FeCo7 (No. 65) by DFT-r2SCAN -> site moments (Fe) 2.95 μB
CaMgSi (No. 62), N at the Si position, growth conditions most conducive to defect formation by r²SCAN with HSE06 band edges -> formation energy with Fermi level in mid gap 1.80 eV
WMoC2 (No. 25) by DFT-r2SCAN -> plasma frequency 3.69 eV, rms Fermi velocity 5.71 ×10⁵ m/s, resistivity times mean free path 21.3 ×10⁻¹⁶ Ω m², lowest plasma frequency 3.45 eV, highest plasma frequency 3.82 eV, resistivity times mean free path along best axis 19.7 ×10⁻¹⁶ Ω m²
ScAu4In (No. 82) by DFT-r2SCAN -> calculated band gap 0.00 eV
ZrW2Fe9 (No. 166) by DFT-r2SCAN -> electrons per atom (filled shells, Zr 4d) 3.1, band centre from the Fermi level (filled shells, Zr 4d) -2.55 eV, electrons per atom (filled shells, W 5d) 5.1, band centre from the Fermi level (filled shells, W 5d) -2.58 eV, electrons per atom (filled shells, Fe 3d) 6.8, band centre from the Fermi level (filled shells, Fe 3d) -2.66 eV
C14H18N12O8Zn (No. 2) by r²SCAN+rVV10 -> field gradient Vzz (Zn) -2.18 ×10²¹ V/m², field gradient's asymmetry (Zn) 0.28, quadrupole coupling size (Zn) 6.44 MHz, highest NQR line (Zn) 1.90 MHz
CoNi2Pd (P4/mmm) by DFT-r2SCAN -> mean Bader charge (Co) 0.18 e, mean Bader charge (Ni) 0.03 e, mean Bader charge (Pd) -0.24 e
SrLaSn2 (No. 26) by DFT-r2SCAN -> density 5.80 g/cm³
(110)-oriented PbLa3I3 surface (No. 214), top layer a half-occupied layer of La2I4, then PbLa3I3 by r²SCAN+rVV10 -> tensile surface stress averaged over directions 0.2 N/m
tetragonal AlInAs2(001) [zincblende (100)]/cubic InAs(100) heterojunction, fit 4 by DFT-HSE06 (remark: not checked against measurements) -> valence offset (film less substrate) -0.22 eV, conduction offset (film less substrate) 0.91 eV
K4MgU3O12 (No. 229) by DFT-HSE06 -> calculated band gap with spin-orbit coupling 3.31 eV
(10-10)-oriented Hf2TlC MAX phase surface, 14.3 Å thick by DFT-r2SCAN -> density of states within about 0.2 eV of the Fermi level 0.439 states/eV per atom
HfTaB4 (No. 47) by r²SCAN+SOC -> density of states within about 0.2 eV of the Fermi level 0.226 states/eV per atom
CaBiS2Cl (No. 12) by EV93 -> calculated smallest direct gap 2.605 eV
TaNb2Si2C5 (No. 156) by r²SCAN+D3(BJ)-ATM -> calculated band gap 0.00 eV
Ba2ZnSi2O7 (No. 15) by DFT-r2SCAN -> lattice thermal conductivity along a at 300 K by the Boltzmann equation in r2SCAN 3.50 W/(m K), lattice thermal conductivity along b at 300 K by the Boltzmann equation in r2SCAN 2.77 W/(m K), lattice thermal conductivity along c at 300 K by the Boltzmann equation in r2SCAN 3.59 W/(m K), free path beyond which half of the heat is carried at 300 K by the Boltzmann equation in r2SCAN 38.1 nm, mean lattice thermal conductivity with one isotope of each element at 300 K by the Boltzmann equation in r2SCAN 3.20 W/(m K), share of the heat-carrying phonons' scattering that is by four-phonon collisions at 300 K by the Boltzmann equation in r2SCAN 6.6 %
MnCo3Fe2Ni2 (No. 115) by DFT-r2SCAN (remark: not the ground state; doubtful) -> energy of formation -0.07 eV/atom
Na5InO4 (Pmmn), (010) surface, 7.6 Å film by HISS -> surface electron affinity 1.61 eV
Hf2Ta2Rh (No. 139) by DFT-r2SCAN -> resistivity times mean free path along worst axis 23.8 ×10⁻¹⁶ Ω m²
(010)-oriented Sc6AsS5 surface (No. 12), 16.5 Å thick by DFT-PBEsol -> work function 3.02 eV
ordered inverse spinel Mg2TiO4 by DFT-r2SCAN -> specific heat at 300 K 0.805 J/(g K)
Zr3TeCl7 (No. 156) by r²SCAN+rVV10 -> energy above hull 5 meV/atom, cohesive energy 4.65 eV/atom, density 3.53 g/cm³, formation energy with spin-orbit coupling -1.955 eV/atom
Au3AsS3 (R3c) by DFT-r2SCAN -> electron Frohlich coupling 0.141, electron polaron binding 3.6 meV, electron polaron mass 0.39 m_e, hole Frohlich coupling 0.239, hole polaron binding 6.1 meV, hole polaron mass 1.2 m_e
ScNiIn (No. 189) by DFT-r2SCAN -> mean Bader charge (Sc) 1.53 e, mean Bader charge (Ni) -1.13 e, mean Bader charge (In) -0.39 e